First-principles data

CaSrHf2O6 (No. 38)
functional: MACE-MPA-0 (machine-learned potential)
conventional cell volume: 283.3 Å³
number of formula units Z: 2

Sc12Ni6Bi (No. 148)
functional: r²SCAN
cell volume V (hexagonal axes): 1114 Å³
number of formula units Z: 3

BaNb7O9 (No. 123)
functional: r²SCAN
cell volume V: 219.6 Å³
number of atoms in the cell: 17
volume per atom: 12.92 Å³

Y2Ag5Si2 (No. 123)
functional: SevenNet-l3i5 (machine-learned potential)
unit cell volume: 177.4 Å³
number of formula units Z: 1

RuSe2 (No. 12)
functional: optB88-vdW
conventional cell volume: 257.0 Å³
number of atoms in the cell: 12

LiNbO3-type ZnTiO3 (R3c)
functional: GGA-PBEsol
cell volume (hexagonal axes, Z = 6): 306.6 Å³
volume per atom: 10.22 Å³

Cu2TlAlS4 (I-42m)
functional: HSE
unit cell volume (16 atoms): 326.2 Å³

Pb2Ge2S3Se (No. 166)
functional: r²SCAN
unit cell volume (hexagonal axes, 24 atoms): 569.4 Å³
volume per atom: 23.72 Å³